formula & symmetry & functional & resistivity times mean free path along worst axis [×10⁻¹⁶ Ω m²] \\
\hline
tetragonal Mg15In4Al & P4/mmm & r2SCAN & 11.2 \\